Calculated properties

With rMS-RPBEl, we obtain for tetragonal ordered Cs₀.₅Rb₁.₅N₃I [P4, #75] a formation energy of -0.51 eV per atom.
With DFT (LDA), we obtain for cubic CuRh₂Si [Fm3̄m, #225] a formation energy of -0.58 eV per atom.
With DFT (r2SCAN), we obtain for orthorhombic Sn₂InS₄ [Cmmm, #65] a formation energy of -0.53 eV per atom.
With DFT (r2SCAN), we obtain for hexagonal Ti₃C₂As [P6₃/mmc, #194] a formation energy of -1.01 eV per atom.
Calculations on rhombohedral Pb₄SnSe₂Te₃ [R3m, #160] with DFT (PBEsol) yield a formation energy of -0.42 eV per atom.
Calculations on NiCu5Zn2 [Pbam] with DFT (r2SCAN) yield a formation energy of -0.09 eV per atom.
Calculations on tetragonal AlSc₂YC [P4/mmm, #123] with MACE-MPA-0 (machine-learned potential) yield a formation energy of -0.54 eV per atom.
With DFT (r2SCAN), we obtain for orthorhombic ordered Na₂AuAs₀.₅P₀.₅ [Amm2, #38] a formation energy of -0.58 eV per atom.